DFT (PBEsol) gives Ti3Ni2Ag3 in P-62m a volume of the unit cell (8 atoms) of 119.1 Å³. r2SCAN meta-GGA gives orthorhombic Th-Ni-Ru-Be compound ThNi₂RuBe₂ in No. 65 a unit cell volume (Z = 2) of 159.7 Å³. SCAN+rVV10 gives monoclinic ScNbO₄ (scandium niobium oxide) in No. 15 a unit cell volume of 260.9 Å³, a number of atoms in the cell of 24 and a volume per atom of 10.87 Å³. DFT (PBEsol) gives cubic Zn-Mn compound Zn₃Mn in No. 221 (remark: not the ground state) a unit cell volume (4 atoms) of 51.82 Å³. DFT-LDA gives hexagonal ZnSe (zinc selenide) in No. 194 a cell volume V of 71.41 Å³ and a number of formula units Z of 2. MS0 gives hexagonal Sr-Ni-Ga compound SrNi₂Ga₃ in No. 191 a volume of the conventional unit cell (6 atoms) of 100.7 Å³. r2SCAN meta-GGA gives rhombohedral MgCr₂HfS₆ (magnesium chromium hafnium sulfide) in No. 146 a volume of the conventional unit cell (hexagonal axes, Z = 3) of 565.8 Å³ and a volume per atom of 18.86 Å³. r2SCAN meta-GGA predicts that monoclinic Mn-W-Pt compound MnWPt₁₀ in No. 12 (remark: not the ground state) has a volume of the unit cell (Z = 2) of 364.9 Å³.